Formula	Space group	Method	Result
AgPd2S3	P-3m1	TPSSh	volume of the conventional unit cell 220.2 Å³; number of atoms in the cell 12
Y4Au6SiGe	Fmm2	PET-OMat-S (machine-learned potential)	volume of the conventional unit cell (48 atoms) 1018 Å³
Cu2FeCrS4	P1	r2SCAN	volume of the conventional unit cell 278.6 Å³; number of atoms in the cell 16; volume per atom 17.41 Å³
AlGa2ScN4	Pm	PBE	volume of the conventional unit cell (8 atoms) 97.25 Å³
Pd2PtZr	Cmcm	SOGGA	volume of the conventional unit cell 249.5 Å³; number of formula units Z 4
AgAl3AsPTe2	I212121	HSE06	volume of the conventional unit cell 829.0 Å³; number of formula units Z 4; volume per atom 25.91 Å³
Zn2YLi2As2	R-3m	r2SCAN	volume of the conventional unit cell (hexagonal axes) 361.6 Å³; number of atoms in the cell 21; volume per atom 17.22 Å³
GaAlO3	R-3	PBE	volume of the conventional unit cell (hexagonal axes, Z = 6) 282.5 Å³
Na2CdSiS4	I-4	r2SCAN	volume of the conventional unit cell 385.8 Å³; number of formula units Z 2
Ru2Co2NiSi10	R3m	r2SCAN	volume of the conventional unit cell (hexagonal axes) 607.3 Å³; number of atoms in the cell 45
hexagonal close-packed iridium	-	PET-OMAD-S (machine-learned potential)	volume of the conventional unit cell (2 atoms) 28.08 Å³
Ba2SrMgS4	P2/m	PET-MAD-S 1.6+D3(BJ) (machine-learned potential)	volume of the conventional unit cell (8 atoms) 216.9 Å³
WTiO5	Amm2	PBEsol+U	volume of the conventional unit cell (Z = 2) 181.6 Å³
Sc5B2N7	R3m	PET-OMat-S (machine-learned potential)	volume of the conventional unit cell (hexagonal axes, 42 atoms) 519.1 Å³
Ge4S7Te	Pm	rVV10	volume of the conventional unit cell 262.5 Å³; number of atoms in the cell 12; volume per atom 21.87 Å³
MoMnN2	Pbcm	r2SCAN	volume of the conventional unit cell 160.8 Å³; number of formula units Z 4; volume per atom 10.05 Å³